Simulation summary

Pt₂NiIn (space group P4/mmm) was studied in r²SCAN, where its states at Fermi level with spin-orbit coupling equals 0.56 per eV per atom.
Within r²SCAN with HSE06 band edges, Hᵢ in palladium monoselenide (space group P4₂/mbc) is found to have a transition level above valence band (+1/0) of 0.91 eV and a transition level below conduction band (+1/0) of 0.01 eV.
La4AuZn3 (space group P4/mmm) was studied in r²SCAN, where its interband ε2 (0.5 eV) equals 63, its interband ε2 (0.75 eV) equals 38, its interband ε2 (1 eV) equals 33, its interband ε2 (1.25 eV) equals 30, its interband ε2 (1.5 eV) equals 25 and its interband ε2 (2 eV) equals 19.
Within r²SCAN with HSE06 band edges, F_{O} in klebelsbergite (Sb₄O₄(SO₄)(OH)₂) (site 4a at 0.12 0.49 0.59) (remark: further charges may be stable) is found to have a zero phonon line (hole capture at charge -1) of 2.77 eV, a relaxation energy (hole capture at charge -1) of 1.47 eV, a mean phonon energy (hole capture at charge -1) of 41 meV, a classical barrier to nonradiative capture (hole capture at charge -1) of 0.28 eV, an emission peak if radiative (hole capture at charge -1) of 1.29 eV and an emission width at 300 K (hole capture at charge -1) of 0.71 eV.
In substituting for Ge in Ta2V2GeSi (space group P4mm) (1 in 4) was studied in r²SCAN, where its lattice constant a equals 3.577 Å, its lattice constant c equals 7.096 Å, its mean distance from the doped site to its 9 nearest neighbours equals 2.708 Å and its change in volume per atom equals 2.074 %.
Within r²SCAN, ruthenium monosilicide (space group C2/m) is found to have a unscreened plasma energy of free electrons of 4.66 eV, a least unscreened plasma energy over polarisations of 4.14 eV, a sunlight absorbed by an opaque piece of 50 %, a daylight through a 10 nm film of 27 % and a mean interband ε2 from 800 to 2500 nm of 19.
Within r²SCAN, Ca₂Ni₇P₄ (space group Pmn2₁) is found to have an elastic constant (C44) of 58.7 GPa, an elastic constant (C55) of 87.4 GPa and an elastic constant (C66) of 73.5 GPa.
Within DFT-LDA, Sc₂IrCu (space group Immm) is found to have a density of states within about 0.4 eV of the Fermi level of 0.623 states/eV per atom.